{"formula": "LaMg2MnGaP4", "sg": "#62", "xc": "r²SCAN+rVV10", "magnetic moment [μB/formula unit]": 0.00}